Computed values

DFT-LDA gives Pt1 Rh3 in I4/mmm (remark: doubtful: it includes the strain energy of another functional's geometry) a formation energy of 0.01 eV per atom.